Formula & Space group & Theory & Hole mass (at 3° from a) [m_e] \\
\hline
CsHB2P2O9 & P21/c & r²SCAN & 14 \\